Computed values

## orthorhombic Ti₂Fe₇ (Fmmm, no. 69)
r2SCAN meta-GGA results
remark: doubtful; another spin order may be lower
total spin moment: 14.58 μB/formula unit

## monoclinic Rb₄IrO₄ (C2/m, no. 12)
HSE03 results
remark: other calculations of this phase find no net moment
total magnetic moment: 3.00 μB/formula unit

## rhombohedral Lu₂S₃ (R3̄c, no. 167)
HSE06 hybrid DFT results
total magnetic moment: 0.00 μB/formula unit

## Sc3Ti(BO3)4 (R32)
DFT (PBE) results
magnetic moment: 1.0 μB/formula unit

## Ni2Pd (P-6m2)
AM05 results
remark: another spin order may be lower
magnetic moment: 1.68 μB per formula unit

## orthorhombic In₂Ga₃P₃S₃ (Pmm2, no. 25)
r2SCAN meta-GGA results
total magnetization per formula unit: 0.00 μ_B

## tetragonal Fe₂Pd₃Cu (P4/mmm, no. 123)
r2SCAN meta-GGA results
net magnetic moment: 7.24 μB per formula unit

## tetragonal Li₂Ni₄In₂C (P4/mmm, no. 123)
r2SCAN meta-GGA results
total magnetic moment: 0.00 μB per formula unit